{"compound": "LiAlSi2O6", "space_group": "C2/c", "method": "PBE", "conventional cell volume (40 atoms) [Å³]": 402.8, "volume per atom [Å³]": 10.07}
{"compound": "LaAgAs", "space_group": "P63/mmc, No. 194", "method": "PET-MAD-S 1.6 (machine-learned potential)", "conventional cell volume [Å³]": 144.0, "number of formula units Z": 2}
{"compound": "rocksalt GeS", "space_group": "Fm-3m, No. 225", "method": "PBEsol", "conventional cell volume [Å³]": 151.9, "number of atoms in the cell": 8}
{"compound": "tetragonal AgInSe2", "method": "SevenNet-0 (machine-learned potential)", "conventional cell volume (16 atoms) [Å³]": 465.5}
{"compound": "Li2In2SSe3", "space_group": "C2", "method": "LDA", "conventional cell volume [Å³]": 383.4, "number of atoms in the cell": 16}
{"compound": "CSi11", "space_group": "Pmm2", "method": "GFN1-xTB (tight binding)", "conventional cell volume [Å³]": 238.4, "number of formula units Z": 1}
{"compound": "In2CrBr4", "space_group": "Cmce, No. 64", "method": "r2SCAN+rVV10", "conventional cell volume [Å³]": 868.8, "number of atoms in the cell": 28, "volume per atom [Å³]": 31.03}
{"compound": "NbTa", "space_group": "Cmmm", "method": "PBEsol", "conventional cell volume (4 atoms) [Å³]": 70.40}
{"compound": "MnSnNi10", "space_group": "C2/m, No. 12", "method": "r2SCAN", "conventional cell volume [Å³]": 274.9, "number of atoms in the cell": 24, "volume per atom [Å³]": 11.45}
{"compound": "Cd2Mg3ZnS6", "space_group": "P1, No. 1", "method": "HSE06", "conventional cell volume (Z = 1) [Å³]": 277.0}
{"compound": "Sn4Ge9Si3", "space_group": "P3m1, No. 156", "method": "LDA", "conventional cell volume [Å³]": 383.7, "number of formula units Z": 1}
{"compound": "CsAuS2", "space_group": "P2/c, No. 13", "method": "r2SCAN", "conventional cell volume (8 atoms) [Å³]": 267.8}
{"compound": "LuBiO4", "space_group": "P21/c, No. 14", "method": "r2SCAN+D3(BJ)", "conventional cell volume (24 atoms) [Å³]": 309.4, "volume per atom [Å³]": 12.89}
{"compound": "BaAg2", "space_group": "P6/mmm, No. 191", "method": "PBEsol", "conventional cell volume [Å³]": 84.79, "number of atoms in the cell": 3}
{"compound": "AlSb", "space_group": "P63/mmc, No. 194", "method": "SevenNet-0 (machine-learned potential)", "conventional cell volume [Å³]": 95.69, "number of formula units Z": 2}
{"compound": "chalcopyrite CuGaS2", "space_group": "I-42d", "method": "r2SCAN", "conventional cell volume (Z = 4) [Å³]": 297.3}
{"compound": "Ti6CN2", "space_group": "P-31m, No. 162", "method": "HISS", "remark": "doubtful", "conventional cell volume (9 atoms) [Å³]": 110.6}
{"compound": "K2FeGe3Se8", "space_group": "P21, No. 4", "method": "r2SCAN", "conventional cell volume (56 atoms) [Å³]": 1657, "volume per atom [Å³]": 29.59}
{"compound": "HfF4", "space_group": "Fdd2, No. 43", "method": "r2SCAN", "conventional cell volume [Å³]": 574.5, "number of formula units Z": 8, "volume per atom [Å³]": 14.36}
{"compound": "TaNb3Se8", "space_group": "R3m, No. 160", "method": "rVV10", "conventional cell volume (hexagonal axes) [Å³]": 822.9, "number of formula units Z": 3}
{"compound": "RbBi2F7", "space_group": "Cmmm, No. 65", "method": "r2SCAN", "conventional cell volume (Z = 2) [Å³]": 381.8, "volume per atom [Å³]": 19.09}
{"compound": "HfZrTi2Te6", "space_group": "Pm, No. 6", "method": "PBEsol", "conventional cell volume [Å³]": 251.9, "number of atoms in the cell": 10}
{"compound": "Ag6AsPO8", "space_group": "P23", "method": "PBE+D3", "conventional cell volume (16 atoms) [Å³]": 229.4}
{"compound": "Cd4TeSe3", "space_group": "I-42m, No. 121", "method": "HSE06", "conventional cell volume [Å³]": 487.0, "number of atoms in the cell": 16, "volume per atom [Å³]": 30.44}